r²SCAN with HSE06 band edges run on a-HfO2–ReZr interface (remark: a learned potential made the glass; doubtful) finished: φ_Bp = 4.321 eV